Calculated properties

Calculations on hexagonal RhTe(10-10)/trigonal PtSe2(0001) with r2SCAN+rVV10 yield a work of interfacial separation of 0.31 J m-2, a shortest distance across the interface of 3.22 Å and a Φ(RhTe) − Φ(PtSe2) of -0.13 eV.
Calculations on arsenopyrite-type RuSbS with r2SCAN+rVV10 yield an elastic shear modulus of 99 GPa and a Young's modulus of 243 GPa.
Calculations on Ca2LaRh in Cmcm with DFT-r2SCAN yield an optical dielectric constant (real part, 633 nm) of -0.67 and an ε2 at 633 nm of 15.
With DFT-HSE06, we obtain for P-site S complexed with P-site S in GaP (gallium monophosphide) an E_bind (energy cost of separating the pair) for Fermi level at the valence band maximum of -0.33 eV and an E_bind (energy cost of separating the pair) for Fermi level in the middle of the gap of -0.33 eV.
With r2SCAN+U, we obtain for Al2MoF9 in P-3m1 an electron effective mass of 5.40 m_0.
With DFT-r2SCAN, we obtain for Pd2Pt4Ag in C2/m a mean imaginary dielectric constant ε₂ due to interband transitions at wavelengths of 800 to 2500 nm of 81.
With r2SCAN+U, we obtain for Mn6Ti5Ge7O30 in P-1 a bulk modulus of 112 GPa.
Calculations on V4Rh5As5 in I-4 with DFT-r2SCAN yield a minimum V–Rh interatomic distance of 2.42 Å and a minimum Rh–As interatomic distance of 2.44 Å.
With DFT-PBEsol, we obtain for CoAu2Ga2 in P3m1 a bulk modulus of 133 GPa.
With DFT-r2SCAN, we obtain for Zr3GeO8 in I-42m a specific isochoric heat capacity cv at T = 298 K of 0.463 kJ/(kg K).
Calculations on LiSnVCl6 in P-31c with DFT-HSE06 yield a theoretical band gap of 2.14 eV.
With r2SCAN with HSE06 band edges, we obtain for the AuHf–HfO2 interface (remark: a learned potential made the glass; doubtful) a p-type Schottky barrier height of 4.28 eV.
Calculations on the O vacancy complexed with Sn-site Ga in rutile tin(IV) oxide with DFT-HSE06 yield an E_bind (energy cost of separating the pair) for Fermi level at the valence band maximum of 0.54 eV, an E_bind (energy cost of separating the pair) for Fermi level in the middle of the gap of 1.49 eV, an E_bind (energy cost of separating the pair) for Fermi level at the conduction band minimum of 0.69 eV and an E_bind (energy cost of separating the pair) for neutral pair from neutral constituents of 2.84 eV.
With r2SCAN+rVV10 shifted to the HSE06 gap, we obtain for C12H10O2S2 in P21/c a direct absorption edge (α = 1 μm⁻¹) of 3.90 eV, a theoretical absorption onset energy minus bandgap of 0.10 eV, a direct absorption edge (α = 10 μm⁻¹) of 4.03 eV, an α_direct at λ = 589 nm of 0.00 per μm and an ideal PCE at 0.5 μm absorber thickness (direct transitions only) of 0.1 %.
Calculations on Sc2HfAu3 in Cmmm with DFT-r2SCAN yield an unscreened plasma energy of the conduction electrons of 5.15 eV, a smallest principal Drude plasma energy ħω_p of 4.86 eV, an energy of the lowest plasmon mode of 12.23 eV, a quasi-static Q_LSPR (−ε1/ε2) at 633 nm of 0.40, a solar absorptance at zero transmittance of 43 % and a luminous transmittance T_lum for a 10 nm thin film of 53 %.
With TM, we obtain for Li2AgTaSeS3 in Cm (Cm order with 50% unlike pairs) (remark: doubtful: it includes the strain energy of another functional's geometry) a formation energy from the elements of -0.70 eV per atom.
Calculations on Si-site P in amorphous SiNO (atomic ratio Si:N:O = 40:40:20) (mean over sites) with DFT-HSE06 (remark: this method missed its lab check in oxides; a learned potential made the glass; only 1 of 6 sites gave a value) yield a vertical charge transition level above the VBM, charge +1 to 0 of 4.12 eV and an E_CBM − ε_vert(+1→0) of 0.11 eV.
Calculations on ordered In0.6Ga0.4P0.8Sb0.2 in Cm (+2.25% shear strain between [100] and [010]) with MACE-MPA-0 (machine-learned potential) yield a lowest ω_opt(Γ) (< 0 if imaginary) of 59.05 cm⁻¹.
With r2SCAN + SOC, we obtain for Cs2ZrBi2 in Ibam a valence-band spin-splitting energy of 0.00 meV, a valence-band spin-splitting constant of 0.00 eV Å, a spin splitting of the conduction band of 0.00 meV and a conduction band spin splitting parameter αc of 0.00 eV Å.
With DFT-HSE06, we obtain for AgGeNO in Pmc2_1 a theoretical band gap of 2.05 eV.
With r2SCAN+rVV10, we obtain for CsRbBeCl4 in P2_1/m an energy above the hull (EAH) of 6 meV atom⁻¹, an energy of cohesion of 3.69 eV per atom and a density of 3.08 g/cm^3.
With DFT-r2SCAN, we obtain for Mg4RhAu in C2/m an absorption cross section per unit volume of a small sphere in water from 400 to 700 nm of 18 μm²/μm³ and an absorption cross section per unit volume of a small sphere in water from 700 to 1350 nm of 5.0 μm²/μm³.
Calculations on ScZr2AuN in P4/mmm with DFT-r2SCAN yield a formation energy from the elements of -1.17 eV per atom.
Calculations on Y8Zn2In in C2/m with DFT-r2SCAN yield an unscreened plasma energy of the conduction electrons of 2.05 eV, a smallest principal Drude plasma energy ħω_p of 1.58 eV, an energy of the lowest plasmon mode of 12.13 eV, a quasi-static Q_LSPR (−ε1/ε2) at 633 nm of 0.08, a solar absorptance at zero transmittance of 43 % and a luminous transmittance T_lum for a 10 nm thin film of 25 %.